DFT results

tetragonal AlSb₂O₄Br (P4/mmm) / MACE-MPA-0 (machine-learned potential) / unit cell volume (8 atoms): 120.2 Å³ / volume per atom: 15.02 Å³
δ-GaSe (P63mc) / rev-vdW-DF2 / volume of the unit cell (16 atoms): 399.4 Å³
cubic Ti₆PdZn (Pm3̄) / DFT-r2SCAN / volume of the conventional unit cell (Z = 1): 128.8 Å³ / volume per atom: 16.10 Å³
hexagonal NdTmH₂Br₄ (P6̄m2) / r²SCAN+rVV10 / unit cell volume (8 atoms): 180.5 Å³
rhombohedral SrGe₃ (R3̄m) / r²SCAN+rVV10 / volume of the conventional unit cell (hexagonal axes, 24 atoms): 589.4 Å³
MgSnN2 (P3m1) / PET-OMAD-S (machine-learned potential) / cell volume V: 56.18 Å³ / number of atoms in the cell: 4
tetragonal LaFeSi₃ (I4mm) / PET-OMat-S (machine-learned potential) / volume of the unit cell: 171.1 Å³ / number of atoms in the cell: 10 / volume per atom: 17.11 Å³
Zr4Co7Ge6 (Im-3m) / DFT-PBE / unit cell volume: 489.5 Å³ / number of atoms in the cell: 34 / volume per atom: 14.40 Å³